DFT results

monoclinic copper difluoride by r²SCAN => electric field gradient Vzz at Cu -19.3 ×10²¹ V/m², EFG asymmetry parameter η at the Cu site 0.06, absolute value of eQV_zz/h at the copper nucleus 103 MHz, Cu NQR frequency ν_NQR (highest line) 51.5 MHz, electric field gradient Vzz at F 11.5 ×10²¹ V/m², EFG asymmetry parameter η at the F site 0.81
Tl₂PdIr₂FeTi₂ (P-4m2) by TM => formation energy per atom -0.19 eV per atom
KH₄C₂PO₆ (P2₁), electrons by HSE06 + SOC (remark: The electrons are so heavy that they may hop rather than move in bands, which the calculation assumes) => S at carrier concentration 1e+18 cm⁻³ and T = 600 K -788 μV/K, S at carrier concentration 1e+19 cm⁻³ and T = 600 K -589 μV/K, S at carrier concentration 1e+20 cm⁻³ and T = 600 K -391 μV/K, S at carrier concentration 1e+21 cm⁻³ and T = 600 K -190 μV/K
Pt₂SnS₄Se₂ (P3m1), under biaxial strain of -0.75% in the (0001) plane by HSE06+D3 => calculated smallest direct gap 1.797 eV, total energy per atom referenced to zero strain 1.576 meV atom⁻¹, ⟨σ∥⟩ (tension positive) -1.493 GPa
Mg2V2O7 (C2/c) by HSE06 => calculated smallest direct gap 4.85 eV
CrV₃ (R-3m) by r²SCAN => ρλ product along the least favorable axis 10.6 ×10⁻¹⁶ Ω m²
Pd₁₄NiSb (Amm2) by r²SCAN => mean net atomic charge of Ni from Bader analysis 0.36 e, mean net atomic charge of Pd from Bader analysis -0.08 e, mean net atomic charge of Sb from Bader analysis 0.72 e
UNaCs₂Br₆ (Fm-3m) by r2SCAN+U shifted to the HSE06 gap => direct-transition absorption onset at α = 10 × 10⁴ cm⁻¹ 3.10 eV, direct absorption coefficient at 589 nm 0.00 per μm, photovoltaic efficiency limit of a 0.5 μm film from direct optical transitions 4.0 %
Bi₄Pt₂Sr (P4₂/mnm) by r2SCAN+rVV10 => 4d-projected local density of states at the Fermi level per eV per strontium atom 0.31, 5d-projected local density of states at the Fermi level per eV per platinum atom 0.28, 6s-projected local density of states at the Fermi level per eV per bismuth atom 0.065, 6p-projected local density of states at the Fermi level per eV per bismuth atom 0.47
AcOBr (P4/nmm) by r2SCAN + SOC => valence-band spin-orbit splitting ΔSO 0.50 eV, valence-band spin splitting 0.00 meV, spin-splitting parameter α of the valence band 0.00 eV Å, conduction band spin-splitting energy 0.00 meV, spin-splitting strength α in the conduction band 0.00 eV Å
alpha-quartz GeO2 (P3121), S on O's site by HSE06 (remark: the host may rearrange around S_O(+2); shallow levels aren't counted) => highest stable charge state 2 e
SnY₆P₃S₂ (C2/m) by r²SCAN => occupation n_4d per Y atom 2.0, occupation n_5s per Sn atom 1.3, tin 5s band centre (filled states only, Fermi level at zero) -7.38 eV, occupation n_5p per Sn atom 3.1, tin 5p band centre (filled states only, Fermi level at zero) -1.62 eV, occupation n_3p per P atom 4.0